Calculated properties

Crystal, Symmetry, Functional, Remark, Result
Heusler MnFe₂Al, Fm3̄m, DFT (PBEsol), not the ground state, net magnetic moment 2.02 μB per formula unit
OsZn₂H₆, Fm3̄m, r2SCAN+rVV10, -, magnetic moment 0.00 μB per formula unit
CeAgSi₂, Cmcm, HSE03, other calculations of this phase find no net moment, total magnetic moment per formula unit 1.00 μB
Rh₃Ga, Fm3̄m, OFR2, another spin order may be lower, total spin moment 1.71 μB/formula unit
Ni3Cu4, I4/mmm, DFT-LDA, -, net moment 0.74 μB/formula unit
CrRh2, P63/mmc, DFT (r2SCAN), -, total magnetic moment 0.00 μB/formula unit
SrPb₂V₆O₁₈, R3m, PBE+U, -, total spin moment per formula unit 0.00 μB
RbAlMoI₇, Cmc2₁, r2SCAN+rVV10, -, total spin moment 0.00 μB/formula unit
CuNiO₂, Pmmm, DFT (PBE), -, total spin moment per formula unit 0.00 μB
YNiAl₃, Pnma, DFT (r2SCAN), -, net magnetic moment 0.00 μB per formula unit
Fe13Si3, Pm-3m, DFT (r2SCAN), -, net magnetic moment 31.14 μB per formula unit
FePt9, P-6m2, DFT (PBEsol), another spin order may be lower, net moment 3.66 μB/formula unit
Li4CuNBr2, Immm, DFT (r2SCAN), -, net magnetic moment 0.00 μB per formula unit
CaLaPt₂P₂, P6̄m2, DFT (r2SCAN), -, total spin moment 0.00 μB per formula unit
PrLiIn₅, P4/mmm, HSE12s, another spin order may be lower, magnetic moment 2.04 μB per formula unit
PaO, Fm3̄m, DFT (r2SCAN), -, total magnetic moment 0.5 μB per formula unit
Ni₆CuGe, P6̄m2, DFT (PBEsol), another spin order may be lower, total spin moment 1.52 μB/formula unit
Mo₃Si₄, I4/mmm, DFT (PBEsol), -, magnetic moment 0.00 μB/formula unit
Fe₂(NH₂)F₅, C2, r2SCAN+U, -, net magnetic moment 0.00 μB per formula unit
CrSeTe, P3m1, DFT (r2SCAN), -, total magnetic moment per formula unit 2.47 μB
K₂TlBiCl₆, P2₁/c, r2SCAN+rVV10, -, net moment per formula unit 0.00 μB
Sr₃Mn₂O₇, I4/mmm, DFT (PBE), -, magnetic moment 0.00 μB per formula unit
V4S3Br2, P-3m1, r2SCAN+rVV10, -, total magnetization per formula unit 0.00 μ_B
Fe7CrW12O48, R3, r2SCAN+U, the magnetic order is undecided, total magnetic moment 2.00 μB per formula unit